Calculated properties

Task: estimate the r2SCAN+U result for the (010) surface plane of Tutton's salt Cs2Mn(SO4)2·6H2O (outermost layer O, subsurface OH).
Answer: on-site magnetic moment μ of the outermost Mn atoms 4.29 μ_B

Q: What does r²SCAN give for the (001) surface plane of V6O13 (C2/m) (outermost layer 2 O, subsurface O)?
A: The on-site magnetic moment μ of the outermost V atoms is 0.41 μ_B.

Q: What does r²SCAN give for the (110) surface of NpPd3 (Pm-3m) (ending in half a plane of Pd over NpPd)?
A: The on-site magnetic moment μ of the outermost Np atoms is 3.62 μ_B.

Task: estimate the r²SCAN result for the (011) surface plane of Ru7IrO16 (Immm) (outermost layer a half-occupied layer of RuO2, subsurface O, Ru, O, RuO2, O, Ru, O and IrO2).
Answer: on-site magnetic moment μ of the outermost Ru atoms 0.19 μ_B

Task: estimate the r²SCAN result for the (100) surface plane of YbSe2 (P4/nmm) (outermost layer a half-occupied layer of YbSe2, subsurface YbSe2).
Answer: on-site magnetic moment μ of the outermost Yb atoms 0.50 μ_B

Task: estimate the r²SCAN result for the (103) surface plane of NpPd2Si2 (I4/mmm) (outermost layer Pd, subsurface Si).
Answer: on-site magnetic moment μ of the outermost Np atoms 3.82 μ_B

Q: What does r²SCAN give for the (110) surface plane of antiperovskite Mn3SnN (outermost layer a half-occupied layer of Mn, subsurface MnSnN)?
A: The on-site magnetic moment μ of the outermost Mn atoms is 3.45 μ_B.

Task: estimate the r²SCAN result for the (011) surface plane of Ba2Ru7O18 (P-1) (outermost layer O (out of 3 O), subsurface O, Ru, 2 O (out of 3 O) and Ru).
Answer: on-site magnetic moment μ of the outermost Ru atoms 0.85 μ_B

Task: estimate the r²SCAN result for the (0001) surface plane of Mn2GeC (P6_3/mmc) (outermost layer a half-occupied layer of Ge, subsurface Mn).
Answer: on-site magnetic moment μ of the outermost Mn atoms 2.33 μ_B

Task: estimate the r2SCAN+U result for the (10-2) surface of Pb2CrF7 (P21/c) (ending in F over F, F and F).
Answer: on-site magnetic moment μ of the outermost Cr atoms 2.38 μ_B

Q: What does r2SCAN+rVV10 give for the (103) surface plane of BaMn2Bi2 (I4/mmm) (outermost layer Mn, subsurface Bi)?
A: The on-site magnetic moment μ of the outermost Mn atoms is 4.30 μ_B.

Q: What does r2SCAN+U give for the (110) surface plane of Na2UO2(BO3) (Cmcm) (outermost layer O, subsurface U)?
A: The on-site magnetic moment μ of the outermost U atoms is 0.76 μ_B.